Computed values

| crystal | space group | functional | result |
|---|---|---|---|
| Zn8CrSn3O2N10 | Pc | r²SCAN | cell volume (48 atoms) 601.4 Å³ |
| Li2IrSb | F-43m | GGA-PBEsol | cell volume (Z = 4) 237.2 Å³ |
| Ir$_4$As$_3$ | Pnma | r²SCAN | cell volume 447.7 Å³; number of formula units Z 4 |
| ZrTiY | P3m1 | SevenNet-l3i5 (machine-learned potential) | cell volume (Z = 1) 73.34 Å³; volume per atom 24.45 Å³ |
| Ga$_2$Al$_3$NPAs$_3$ | Cm | r²SCAN | cell volume (Z = 2) 390.7 Å³ |
| Zn$_4$CdMgO$_6$ | P3 | GGA-PBEsol | cell volume 149.9 Å³; number of atoms in the cell 12 |
| AlMo5 | Cmmm | GGA-PBEsol | cell volume 182.0 Å³; number of formula units Z 2 |
| In$_3$NSb$_2$ | P3m1 | r2SCAN+D3(BJ)+SOC | cell volume (Z = 2) 330.8 Å³ |
| Ti$_2$O$_3$ | C2/c | r2SCAN+U | cell volume (20 atoms) 216.8 Å³ |
| alpha-La$_2$S$_3$ | - | vdW-DF2 | cell volume (20 atoms) 542.2 Å³ |
| Be$_5$B$_2$C$_2$ | P3m1 | r2SCAN+rVV10 | cell volume 60.57 Å³; number of atoms in the cell 9 |
| perovskite FeCaO$_3$ | Pnma | r2SCAN+rVV10 | cell volume 208.6 Å³; number of formula units Z 4 |